crystal & symmetry & case & method & remark & result \\
\hline
AlIn$_{3}$Sb$_{4}$ & No. 121 & - & r²SCAN+rVV10 & - & lattice thermal conductivity along the a axis at room temperature from the Boltzmann transport equation with r2SCAN 12.10 W/(m·K); component of the lattice thermal conductivity tensor along b at room temperature (DFT-r2SCAN, BTE) 12.10 W/(m·K); c-axis lattice thermal conductivity at room temperature from the Boltzmann transport equation with r2SCAN 10.70 W/(m·K); phonon mean free path at 50% cumulative lattice thermal conductivity at room temperature (BTE, r2SCAN) 312.9 nm; r2SCAN-BTE orientationally averaged lattice thermal conductivity at room temperature in the isotopically pure limit 11.69 W/(m·K); four-phonon scattering fraction for heat-carrying modes at room temperature from the Boltzmann transport equation with r2SCAN 19.2 % \\
MoHfO$_{4}$ & No. 141 & - & r²SCAN+U & - & n-type DOS effective mass 2.3 m0; effective DOS N$_{c}$ (T = 300 K) 8.6e+19 cm^-3; energy difference from the first conduction band to the next with the same spin 0.00 eV; ΔE from CBM to opposite-spin CBM 0.48 eV; hole effective mass m$_{h}$* 2.0 m0; density of states effective mass of holes 3.1 m0 \\
ThLiRbO$_{3}$ & No. 63 & - & r2SCAN & - & electric field gradient (EFG) V$_{zz}$ at rubidium nuclei 3.30 ×10²¹ V/m²; quadrupole asymmetry parameter for rubidium 0.25; size of the Rb NMR quadrupolar coupling C$_{Q}$ 10.7 MHz; max. NQR freq. (Rb) 5.39 MHz; electric field gradient (EFG) V$_{zz}$ at lithium nuclei -0.174 ×10²¹ V/m²; quadrupole asymmetry parameter for lithium 0.50 \\
IrRhSrSi$_{2}$ & No. 119 & - & r2SCAN & - & electric field gradient (EFG) V$_{zz}$ at strontium nuclei -5.35 ×10²¹ V/m²; quadrupole asymmetry parameter for strontium 0.00; size of the Sr NMR quadrupolar coupling C$_{Q}$ 39.5 MHz; max. NQR freq. (Sr) 6.58 MHz; quadrupole asymmetry parameter for rhodium 0.00 \\
MoSi2-type ZnTi$_{2}$ & - & - & r2SCAN & - & superconducting gap Δ 0.46 meV; spread in the pairing gap Δ 63 %; λ$_{L}$ 65 nm; coherence length ξ 89 nm; electronic specific heat coefficient γ including electron-phonon enhancement 11 mJ/(K² mol of formula units); N_↑(E$_{F}$) + N_↓(E$_{F}$) 0.92 per eV per atom \\
La3NTe3 & C2/m & - & r²SCAN+rVV10 & - & m$_{e}$* 0.74 m0 \\
In$_{3}$Pt$_{2}$Ca$_{3}$ & No. 189 & - & r2SCAN & - & reflectance at 450 nm 53 %; reflectance at 550 nm 57 %; reflectance at 633 nm 62 %; reflectance at 650 nm 64 % \\
MoMnTa$_{8}$ & No. 2 & 5 GPa & MACE-MPA-0 (machine-learned potential) & without LO-TO splitting & maximum zone-center phonon frequency (no LO-TO splitting) 239 cm^-1 \\
Ruddlesden-Popper dicalcium manganate & No. 142 & - & r²SCAN+U & - & elastic constant C$_{11}$ 257 GPa; elastic constant C$_{12}$ 90.9 GPa; elastic constant C$_{13}$ 110 GPa; elastic constant C$_{33}$ 269 GPa; elastic constant C$_{44}$ 75.5 GPa; elastic constant C$_{66}$ 122 GPa \\
wurtzite boron phosphide & - & - & r2SCAN & - & electron Fröhlich coupling constant 0.008; conduction-band polaron binding energy 0.86 meV; polaron effective mass m*$_{p}$ (electron) 0.34 m0; hole polaron coupling constant (Froehlich alpha) 0.009; polaron binding energy for holes 0.91 meV; polaron-renormalized hole effective mass 0.42 m0 \\
SiTe & Cmc21 & - & LDA & - & calculated lowest direct bandgap 0.328 eV \\
C$_{7}$H$_{17}$Cl$_{2}$F$_{3}$N$_{2}$O$_{4}$Pt & No. 2 & - & r²SCAN+rVV10 & - & N 2p electron count per atom (filled states) 3.6; band center ε_2p − E$_{VBM}$ of occupied N states -6.14 eV; H 1s electron count per atom (filled states) 0.6; band center ε_1s − E$_{VBM}$ of occupied H states -5.85 eV; Pt 5d electron count per atom (filled states) 7.9; band center ε_5d − E$_{VBM}$ of occupied Pt states -3.63 eV \\
ZrSc$_{2}$MgO$_{6}$ & No. 146 & - & the RPA on formation and cohesion (on r²SCAN's orbitals) & - & atomisation energy per atom within the random phase approximation (RPA) 6.60 eV per atom \\
Bi$_{2}$ZnSr & No. 139 & - & HSE06 + SOC & - & ratio of a-axis electrical conductivity to relaxation time at room temperature without doping 81 ×10¹⁸ per Ω m s; ratio of a-axis electrical conductivity to relaxation time at 600 K without doping 130 ×10¹⁸ per Ω m s; ratio of a-axis electrical conductivity to relaxation time at 900 K without doping 180 ×10¹⁸ per Ω m s; undoped conductivity σ along lattice vector c divided by scattering time τ at room temperature 6.4 ×10¹⁸ per Ω m s; undoped conductivity σ along lattice vector c divided by scattering time τ at 600 K 9.0 ×10¹⁸ per Ω m s; undoped conductivity σ along lattice vector c divided by scattering time τ at 900 K 11 ×10¹⁸ per Ω m s \\
C$_{8}$H$_{12}$BGaIN$_{4}$S$_{2}$ & No. 12 & - & r²SCAN+rVV10 & - & average volume of iodine atoms by Bader partitioning 52.3 Å³ \\
Ba3CuPtO6 & C2/c & - & r2SCAN & - & electron effective mass along a direction 2° from [100] 4.9 m0 \\